Computed values

Task: estimate the r2SCAN+rVV10 result for CoTe (P6₃/mmc).
Answer: volume of the unit cell 73.32 Å³, number of atoms in the cell 4 and volume per atom 18.33 Å³

Q: What does r2SCAN+U give for La2MnSiF4 (P4/nmm)?
A: The unit-cell volume (Z = 2) is 248.8 Å³.

Q: What does r2SCAN meta-GGA give for SrRhIrGe2 (F222)?
A: The cell volume (20 atoms) is 381.9 Å³ and the volume per atom is 19.09 Å³.

Task: estimate the r2SCAN+rVV10 result for Nb₂MoO₈ (P2₁/c).
Answer: unit cell volume (Z = 2) 263.8 Å³ and volume per atom 11.99 Å³

Q: What does vdW-DF-C09 give for BaZrAl₄SiGe₃ (Pm)?
A: The conventional cell volume is 214.4 Å³ and the number of atoms in the cell is 10.

Task: estimate the r2SCAN+rVV10 result for RaTaN₂ (P4/nmm).
Answer: conventional cell volume (Z = 2) 179.0 Å³ and volume per atom 22.37 Å³

Task: estimate the r2SCAN+rVV10 result for MoSSe (Pm).
Answer: volume of the conventional unit cell 235.8 Å³ and number of atoms in the cell 12

Q: What does rev-vdW-DF2 give for GeSc₄Se₇ (P-3m1)?
A: The volume of the conventional unit cell (Z = 1) is 285.7 Å³.

Q: What does r2SCAN meta-GGA give for KLiAgF₆ (C2)?
A: The conventional cell volume is 279.2 Å³ and the number of formula units Z is 2.

Task: estimate the r2SCAN+D4 result for H₃PO₂ (P2₁).
Answer: cell volume V (Z = 2) 115.7 Å³ and volume per atom 9.640 Å³

Task: estimate the GGA-PBE result for HgCdSeTe (Pmm2).
Answer: unit-cell volume 132.8 Å³ and number of formula units Z 1

Task: estimate the GGA-PBE result for Ca3MnAl9Si5 (P-62m).
Answer: unit cell volume (18 atoms) 327.6 Å³

Q: What does r2SCAN meta-GGA give for IrB (P63/mmc)?
A: The unit cell volume is 41.64 Å³ and the number of formula units Z is 2.

Q: What does vdW-DF-cx give for AuCu3-type YPt₃?
A: The unit cell volume (4 atoms) is 67.74 Å³ and the volume per atom is 16.94 Å³.

Task: estimate the GGA-PBEsol result for Co₂Cu₄AgPt (Pmm2).
Answer: unit cell volume (Z = 1) 98.93 Å³

Task: estimate the r2SCAN meta-GGA result for UB₂ (P6/mmm).
Answer: unit cell volume (3 atoms) 33.42 Å³